Crystal  Space group  System  Functional  Frequency at 50% cumulative lattice thermal conductivity for 100 nm grains [cm-1]  Frequency at 90% cumulative lattice thermal conductivity for 100 nm grains [cm-1]
MnCa₆N₅  P6₃/mcm  300 K  r²SCAN  102  242
Cr₄GaMnS₈  F4̄3m  300 K  r²SCAN  77  191
Co₃Sb₄O₆F₆  R3  300 K  r²SCAN+U  52  235
layered monoclinic GeS₂  -  300 K  r²SCAN+rVV10  44  199
RaTlIO₆  P312  600 K  r²SCAN  37  189
RhGaZn₃O₆  R3m  300 K  r²SCAN  117  225
LaHfSbO6  P-31c  at 600 K  r²SCAN  60  243
InZn₂AgTe₄  I4̄2m  300 K  r²SCAN+rVV10  36  89
PtSr₂N₂  I4/mmm  300 K  r²SCAN  76  156
V₂O₃F  Cmcm  600 K  r²SCAN+U  127  342
CaAs2  P21/m  at 300 K  r²SCAN  73  166
β-RuP4  P-1  at 600 K  r²SCAN  119  220